BaLa47Ni15C (#8) / DFT-r2SCAN (remark: the magnetic order is undecided) / net magnetic moment 1.41 μB/formula unit
Ba2Co3S5 (#65) / DFT-HSE06 (remark: not the ground state; doubtful) / magnetic moment 7.29 μB/formula unit
MoSiO5 (#128) / r2SCAN+rVV10 / total magnetic moment 0.00 μB/formula unit
Cs2MoI3Br3 (#164) / HSEsol (remark: another spin order may be lower) / total magnetic moment per formula unit 2.00 μB
CdThBr6 (P-31c) / r2SCAN+D4 / total magnetic moment per formula unit 0.00 μB
alpha-manganese(II) sulfate / DFT-PBE (remark: other calculations of this phase find no net moment) / magnetic moment per formula unit 5.00 μB
LiCaSb (Pnma) / DFT-r2SCAN / total spin moment 0.00 μB/formula unit
Pd7PtIn2Al2 (Pmm2) / r2SCAN+rVV10 / total spin moment 0.00 μB/formula unit
Fe4CoAl2 (R-3m) / LDA (VWN) / net magnetic moment 7.13 μB/formula unit
Mo3Ge2Si4 (#139) / DFT-r2SCAN / net moment 0.00 μB/formula unit
perovskite samarium chromite / B3LYP (remark: in its own antiferromagnetic order; 4f moments left out) / net moment 0.00 μB/formula unit
Nd2ZnO4 (#139) / DFT-PBE (remark: another spin order may be lower) / total spin moment 6.07 μB per formula unit